{"formula": "YCu3P2 (yttrium copper phosphide)", "sg": "P-3m1, trigonal", "xc": "DFT (r2SCAN)", "cell volume V (6 atoms) [Å³]": 89.30, "volume per atom [Å³]": 14.88}
{"formula": "InMnVF6 (indium manganese vanadium fluoride)", "sg": "P312, trigonal", "xc": "DFT (r2SCAN)", "volume of the unit cell (Z = 1) [Å³]": 148.7}
{"formula": "Ta5Mn4Co intermetallic", "sg": "P4/mmm, tetragonal", "xc": "PET-OMat-S (machine-learned potential)", "conventional cell volume [Å³]": 143.7, "number of formula units Z": 1}
{"formula": "YAgSeTe", "sg": "R3m, rhombohedral", "xc": "PET-OMat-S+D3(BJ) (machine-learned potential)", "unit-cell volume (hexagonal axes) [Å³]": 306.1, "number of formula units Z": 3}
{"formula": "M'-YTaO4", "sg": "P2/c, monoclinic", "xc": "PET-OMat-S (machine-learned potential)", "conventional cell volume [Å³]": 151.4, "number of formula units Z": 2}
{"formula": "Ti4Co7Ni intermetallic", "sg": "P2/m, monoclinic", "xc": "DFT (r2SCAN)", "cell volume [Å³]": 142.9, "number of formula units Z": 1, "volume per atom [Å³]": 11.91}
{"formula": "InGaTe2 (indium gallium telluride)", "sg": "P63mc, hexagonal", "xc": "r2SCAN+D3(BJ)", "cell volume V [Å³]": 265.4, "number of atoms in the cell": 8}
{"formula": "LaCuOS", "sg": "P4/nmm", "xc": "DFT-PBE", "cell volume V (Z = 2) [Å³]": 136.8, "volume per atom [Å³]": 17.10}
{"formula": "SnGeSi4", "sg": "Cm", "xc": "DFT-PBEsol", "volume of the conventional unit cell (Z = 2) [Å³]": 269.9, "volume per atom [Å³]": 22.49}
{"formula": "wurtzite AlN", "sg": "P63mc", "xc": "DFT-PBEsol", "cell volume V [Å³]": 41.84, "number of formula units Z": 2}
{"formula": "Ca3Sc4O8 (calcium scandium oxide)", "sg": "P4332, cubic", "xc": "DFT (r2SCAN)", "cell volume (Z = 4) [Å³]": 757.2}
{"formula": "L12 Ag3In", "xc": "BLYP", "unit cell volume (Z = 1) [Å³]": 81.87}
{"formula": "BaCoOSe", "sg": "Cmcm, orthorhombic", "xc": "PET-OMat-S (machine-learned potential)", "cell volume (Z = 4) [Å³]": 347.7}
{"formula": "GaAl2B2P3N2", "sg": "Imm2, orthorhombic", "xc": "PET-MAD-S 1.6 (machine-learned potential)", "unit cell volume (20 atoms) [Å³]": 261.9}
{"formula": "Mg2Ti3O8 (magnesium titanium oxide)", "sg": "P63mc, hexagonal", "xc": "hybrid DFT (HSE06)", "volume of the conventional unit cell (Z = 2) [Å³]": 282.1}
{"formula": "BaSrCa2Zn4Sn4", "sg": "C2/m, monoclinic", "xc": "vdW-DF3-opt1", "volume of the conventional unit cell [Å³]": 619.2, "number of formula units Z": 2, "volume per atom [Å³]": 25.80}
{"formula": "Nb2Co4Pt3", "sg": "P-3m1", "xc": "DFT (r2SCAN)", "remark": "doubtful", "unit cell volume (9 atoms) [Å³]": 126.8, "volume per atom [Å³]": 14.09}
{"formula": "Na2Li2PaS4", "sg": "C2/m", "xc": "DFT (r2SCAN)", "unit cell volume [Å³]": 392.6, "number of atoms in the cell": 18}
{"formula": "NaFeAs2O7", "sg": "P21/c, monoclinic", "xc": "r2SCAN+U", "volume of the conventional unit cell (44 atoms) [Å³]": 566.7}
{"formula": "K2CaBr4 (potassium calcium bromide)", "sg": "C2/m, monoclinic", "xc": "DFT (r2SCAN)", "volume of the conventional unit cell (14 atoms) [Å³]": 472.7}
{"formula": "Co4GaAl3 intermetallic", "sg": "Pmmm, orthorhombic", "xc": "DFT (r2SCAN)", "volume of the unit cell (8 atoms) [Å³]": 90.49}
{"formula": "TiNiGe (titanium nickel germanide)", "sg": "P-6m2, hexagonal", "xc": "OFR2", "volume of the unit cell (3 atoms) [Å³]": 40.57}
{"formula": "SbAsSe4", "sg": "C2/m, monoclinic", "xc": "r2SCAN+rVV10", "volume of the unit cell (Z = 4) [Å³]": 630.0}
{"formula": "TbOF", "sg": "Cmme, orthorhombic", "xc": "DFT-PBEsol", "cell volume (Z = 4) [Å³]": 141.0}